DFT results

Calculations on amorphous Ge15Sb7As5Se73 with r²SCAN with HSE06's shift (remark: a learned potential made the glass) yield an index of refraction at 1550 nm of 2.705.
With r²SCAN with HSE06's shift, we obtain for Te60Ge21In19 glass (remark: a learned potential made the glass) an index of refraction at 1550 nm of 4.038.
Calculations on Se63Si27Sb10 glass with r²SCAN with HSE06's shift (remark: a learned potential made the glass) yield an index of refraction at 1550 nm of 2.288.
Calculations on amorphous As26Te74 with r²SCAN with HSE06's shift yield an index of refraction at 1550 nm of 4.635.
Calculations on amorphous Ge30In18Te52 with r²SCAN with HSE06's shift (remark: a learned potential made the glass) yield an index of refraction at 1550 nm of 4.440.
Calculations on Se59Ge25Sb16 glass with r²SCAN with HSE06's shift (remark: a learned potential made the glass) yield an index of refraction at 1550 nm of 2.997.
With r²SCAN with HSE06's shift, we obtain for Sb39Te39As22 glass (remark: a learned potential made the glass) an index of refraction at 1550 nm of 5.175.
Calculations on Se69Ge26Te5 glass with r²SCAN with HSE06's shift (remark: a learned potential made the glass) yield an index of refraction at 1550 nm of 2.497.
Calculations on Te38Se35Sb27 glass with r²SCAN with HSE06's shift (remark: a learned potential made the glass) yield an index of refraction at 1550 nm of 4.420.
Calculations on Te50As26Sb24 glass with r²SCAN with HSE06's shift (remark: a learned potential made the glass) yield an index of refraction at 1550 nm of 4.894.
With r²SCAN with HSE06's shift, we obtain for amorphous Ge15S47Te38 (remark: a learned potential made the glass) an index of refraction at 1550 nm of 2.932.
With r²SCAN with HSE06's shift, we obtain for Se54As28Ge18 glass (remark: a learned potential made the glass) an index of refraction at 1550 nm of 2.788.